First-principles data

* Ba2Mg3Ga2 (space group No. 12): r2SCAN partial DOS of Ba 5d states at E_F per eV and Ba atom 0.74, partial DOS of Ga 4s states at E_F per eV and Ga atom 0.047, partial DOS of Ga 4p states at E_F per eV and Ga atom 0.63
* 1L-YOI/1L-Cu2WS4: r2SCAN+rVV10 adhesion energy 10.7 meV/Å^2, interlayer spacing 3.55 Å, interface dipole energy -0.0628 eV
* Cu4TiSe4 (space group No. 121): r2SCAN CBM effective mass 1.30 m₀
* Mo2P (421) (space group No. 58): RPBE RPBE E_ads(N2, molecular) -0.92 eV
* PtSSe (space group No. 160), R3m-type order, 50% pairs of dissimilar atoms: r2SCAN+D3(BJ) ΔE relative to the R-3m ordered structure (25% unlike pairs) -1.274 meV atom⁻¹
* cubic AlP(110) on top of orthorhombic SrH2(100): r2SCAN+rVV10 with HSE06 band edges valence band offset of AlP with respect to SrH2 0.897 eV, conduction band offset of AlP with respect to SrH2 -1.05 eV
* body-centered cubic Nb(110)/monoclinic SrGa4O7(001) stack: r2SCAN+rVV10 shortest film–substrate distance 2.10 Å, interface dipole potential 1.37 eV
* TiRh5 (space group No. 65), at 10 GPa: r2SCAN cell parameter a 3.760 Å, b 11.36 Å, unit-cell edge length c 3.768 Å, mass density 11.61 g/cc, ⟨d_NN⟩ 2.653 Å, minimum distance from Ti to its nearest neighbors 2.648 Å
* Ni3Pt3Rh4Ir2O18 (space group No. 143): r2SCAN+U (remark: without LO-TO splitting) top zone-centre optical mode 627 cm^-1
* CdPuO4(OH)2 (space group No. 1): r2SCAN formation energy per atom -1.51 eV atom⁻¹
* Sr2YFe2AlO7 (space group Ima2): r2SCAN+U (remark: has imaginary modes) most negative phonon frequency -21 cm^-1, max. phonon frequency 873 cm^-1, zone-center wavenumber ν_LO of the highest longitudinal mode 869 cm^-1
* Ag2CuTaTe4 (space group No. 111): PET-OMAD-S (machine-learned potential) elastic constant C44 11.62 GPa, ν (Hill average) 0.272, longitudinal sound speed in the polycrystalline material 2.357 km s⁻¹, speed of sound (shear waves, polycrystal) 1.319 km s⁻¹, Debye characteristic temperature from elastic data 141.8 K
* In4Ga5Sn2 (space group No. 10): r2SCAN Drude plasma frequency 6.46 eV, Fermi velocity v_F (rms) 9.76 ×10⁵ m/s, ρ_0λ product 12.2 ×10⁻¹⁶ Ω m², lowest free-carrier plasma energy 6.26 eV, Drude plasma energy (maximum over directions) 6.68 eV, resistivity × MFP along the best axis 11.7 ×10⁻¹⁶ Ω m²
* HfWO4 (space group No. 2): r2SCAN formation energy per atom -2.84 eV atom⁻¹
* Ba2Sr2SbBiO (space group No. 107), m/n superlattice, m = 1, n = 1: PBEsol average volume per atom 33.7 Å³/atom
* Rb2GaTe3O12 (space group No. 166): r2SCAN electron occupation of the 5s subshell per tellurium atom 0.7, DOS-weighted average of E − E_F over occupied Te 5s states -9.77 eV, electron occupation of the 5p subshell per tellurium atom 1.3, DOS-weighted average of E − E_F over occupied Te 5p states -5.70 eV, electron occupation of the 2p subshell per oxygen atom 5.0, DOS-weighted average of E − E_F over occupied O 2p states -2.39 eV
* a-Ta0.71Ti0.17Ge0.12O2.35: r2SCAN+rVV10 (remark: a learned potential made the glass; this method failed its lab check; its conductivities tend to be low) Allen-Feldman thermal conductivity at 600 K 0.787 W/mK
* LaPdCuSi2 (space group No. 119): r2SCAN calculated electronic band gap 0.00 eV
* Co3Al2Si (space group No. 164): PET-OMat-S (machine-learned potential) softest optical mode frequency at q = 0 (negative if unstable) 196.1 cm^-1
* Fr3MoF8 (space group I-42m): HSE06 calculated electronic band gap 3.63 eV
* Y8NSe3S4 (space group R-3m): r2SCAN mean atoms-in-molecules (AIM) charge on Y 1.71 e, mean atoms-in-molecules (AIM) charge on N -2.15 e, mean atoms-in-molecules (AIM) charge on Se -1.58 e, mean atoms-in-molecules (AIM) charge on S -1.71 e
* Ca2Al2O5 (space group Fmmm): r2SCAN α_e 2.09, electron-polaron binding energy E_b 163 meV, electron polaron effective mass 0.72 m₀, dimensionless Fröhlich hole–phonon coupling constant 4.08, hole-polaron binding energy E_b 333 meV, average LO phonon energy 76 meV
* C12H8Br2N2O2 (space group No. 14): r2SCAN+rVV10 calculated electronic band gap 2.16 eV
* HfTiAu2 (space group P4mm), -2.25% biaxial strain in the (001) plane, other dimensions held: r2SCAN softest optical mode frequency at q = 0 (negative if unstable) 107.5 cm^-1
* FePd5Sb (space group No. 123), [110] axis strained uniaxially by -2.25%: HSE06 calculated electronic band gap 0.00 eV
* SrPtAl6 (space group No. 123): v2-sregTM density of electronic states g(E) within roughly 0.4 eV on either side of the Fermi level 0.294 states/eV per atom
* NiCrTiS4 (space group No. 8): r2SCAN shear modulus 51 GPa, tensile modulus 125 GPa
* ordered Cs0.5Rb0.5AgSe (space group No. 99): r2SCAN+D3(BJ) softest optical mode frequency at q = 0 (negative if unstable) 32.13 cm^-1
* Ag4Cu, (001)-oriented slab, ~11 Å slab cut parallel to {103} of the tetragonal parent structure, with Zn occupying the outermost Ag sites: LDA density of electronic states g(E) within roughly 0.2 eV on either side of the Fermi level 0.350 states/eV per atom
* Hf3Zr3RhSb2 (space group No. 189): r2SCAN calculated electronic band gap 0.00 eV
* Cu2SnSeS2 (space group Cc): HSE06 formation energy per atom -0.43 eV atom⁻¹
* Cd2Si2PAs3 (space group C2): r2SCAN calculated maximum bandgap in the neighbourhood of the Fermi energy 1.376 eV, calculated electronic gap between occupied and empty levels 1.376 eV